r2SCAN+rVV10 gives BaAu2SbSe4 [I222, orthorhombic] a DOS at the Fermi level of 0.32 per eV per atom.

HSE06 predicts that a sulfur interstitial in NaCl-type strontium sulfide has a (1+/2+) charge transition level above the VBM of 0.12 eV, a (1+/2+) charge transition level below the CBM of 3.33 eV, a (0/1+) charge transition level above the VBM of 0.24 eV, a (0/1+) charge transition level below the CBM of 3.21 eV, a (2-/0) charge transition level above the VBM of 3.37 eV and a (2-/0) charge transition level below the CBM of 0.08 eV.

r2SCAN predicts that TiV5Mn4 [P4/mmm, tetragonal] has a volume-normalised absorption cross-section of a small spherical particle in water over 400–700 nm of 9.8 μm²/μm³ and a volume-normalised absorption cross-section of a small spherical particle in water over 700–1350 nm of 5.9 μm²/μm³.

r2SCAN+rVV10 with HSE06 band edges predicts that substitutional nitrogen on the tellurium site in ZnAlSbTe [R3m, rhombohedral] has a (1-/0) charge transition level above the VBM of 0.05 eV and a (1-/0) charge transition level below the CBM of 2.00 eV.